Calculated properties

In the lab, BiOCl (P4/nmm) shows a formation enthalpy of -369 kJ/mol (tetragonal). According to r²SCAN+D4, tetragonal BiOCl (P4/nmm) has a ΔH_f of -1.5 eV per atom.
At the PBEsol level, TlGaSe2 (thallium gallium diselenide) (#140) shows a ΔH_f of -0.5 eV per atom.
According to MACE-MPA-0 (machine-learned potential), TiNbCN (#123) has a wavenumber of the lowest-lying optical phonon at the Brillouin zone centre (negative if imaginary) of 177.1 cm-1.
According to r²SCAN+D4, Se2S10 (#12) has a ρ of 2.43 g/cm3 and an E_compound − E_competing phases of 31 meV/atom.
At the PBEsol level, Ti2NbN3 (C2/m) shows a D(E) averaged from about 0.4 eV below to about 0.4 eV above E_F of 0.436 states/eV per atom.
At the r²SCAN level, Ta3Co2PtSn3 (#44) shows a ρ of 12.20 g/cm3, a crystal binding energy relative to isolated atoms of 5.68 eV per atom and a density of states at the Fermi level of 0.50 per eV per atom.
At the r²SCAN level, Ag3VS4 (#215) shows a ρ of 3.90 g/cm3, an E_compound − E_competing phases of 2 meV/atom and a crystal binding energy relative to isolated atoms of 3.60 eV per atom.
At the r²SCAN level, Mg2IrH4 (#12) shows a ρ of 5.81 g/cm3, an E_compound − E_competing phases of 0 meV/atom, a crystal binding energy relative to isolated atoms of 3.27 eV per atom and a density of states at the Fermi level of 0.11 per eV per atom.
According to HSE06, TlBaInF6 (#216) has a ΔH_f of -2.8 eV per atom.
According to PBE, In2GaAlAs2P2 (Pmm2) has an isotropic shear modulus μ (Hill approximation) of 34.96 GPa, a Young's modulus (Voigt–Reuss–Hill average) of 88.30 GPa, an alloy formation enthalpy from the Pmm2 parent compounds In2GaAlAs4 and In2GaAlP4 of 7.549 meV/atom, a Hill-averaged Poisson ratio of 0.263, a Vickers hardness (empirical model) of 5.279 GPa and a longitudinal acoustic velocity (polycrystalline average) of 4.924 km/s.
According to LDA, RaRuCl6 (#166) has a 1/α at 30.4 nm (TDDFT) of 131.6 nm, a 1/α at 58.4 nm (TDDFT) of 7.8 nm, a reflectivity at 30.4 nm (TDDFT) of 0.39 %, a reflectivity at 58.4 nm (TDDFT) of 16.9 % and a 1/e absorption depth at 30.4 nm normalised to that at 58.4 nm of 16.9.
At the r²SCAN+U level, K4MnMo3O12 (P-1) shows a maximum magnetic moment on an individual atom of 4.10 μB, a J_s of 0.00 T and an energy advantage of parallel spin alignment over the best alternative arrangement of -5 meV per magnetic atom.